DFT results

We ran DFT (r2SCAN) on the Ca-Cu compound CaCu₅ (space group R32, rhombohedral) and found that its intraband plasma frequency is 4.53 eV, its rms Fermi velocity ⟨v_F²⟩^(1/2) is 5.94 ×10⁵ m/s, its product of resistivity and mean free path is 15.2 ×10⁻¹⁶ Ω m², its minimum unscreened plasma frequency is 3.78 eV, its maximum plasma energy ħω_p is 4.86 eV and its resistivity–mean free path product along the best axis is 13.9 ×10⁻¹⁶ Ω m².